CdMn4O5 (R-3m), start: r²SCAN / spin-polarised G0W0 from r2SCAN / margin from the conduction edge up to the lowest empty d level by G0W0 from r2SCAN: 2.92 eV